Simulation summary

* HfTiPd2Cu2In2 (P-4m2, No. 115): DFT (r2SCAN) mean interband ε2 from 800 to 2500 nm 29
* Ca3Ni2P3 (Cmcm, No. 63): DFT (r2SCAN) mean interband ε2 from 800 to 2500 nm 12